Simulation summary

Li2GdSiN3 (space group C2/m) / r2SCAN+rVV10 / volume 12 Å³ per atom
BaSrUCoO6 (space group F-43m) / HSE06 (remark: doubtful: the cell and its end members may not have kept one structure) / E_mix (ref. Ba2UCoO6 and Sr2UCoO6, both Fm-3m) 4.177 meV atom⁻¹
Ca2Al3Sn (space group R-3m, rhombohedral) / r²SCAN / ε_2 at 0.5 eV excluding the intraband (Drude) term 50 / ε_2 at 0.75 eV excluding the intraband (Drude) term 45 / ε_2 at 1 eV excluding the intraband (Drude) term 36 / ε_2 at 1.25 eV excluding the intraband (Drude) term 42 / ε_2 at 1.5 eV excluding the intraband (Drude) term 30 / ε_2 at 2 eV excluding the intraband (Drude) term 18
CoFe7Mo12O48 (space group P1, triclinic) / r2SCAN+U / volume 16 Å³ per atom
RuBr3Cl (space group Cmcm, orthorhombic) / r2SCAN+rVV10 shifted to the HSE06 gap / calculated absorption edge offset above E_g 0.21 eV / direct absorption edge (α = 10 μm⁻¹) 1.94 eV / direct absorption coefficient at 589 nm 14 per μm / theoretical maximum power conversion efficiency of a 0.5 μm thick solar cell from direct absorption 22.2 %
Cs2NiSb2 (space group Cmcm, orthorhombic) / r²SCAN / volume 38 Å³ per atom
Tl2Ca2O5 (space group Cmcm) / HSE06 / calculated electronic band gap 2.2 eV
L12 TaRh3 (space group Pm-3m, cubic), ε_[001] = +2.4%, uniaxial / WC / calculated electronic band gap 0.0 eV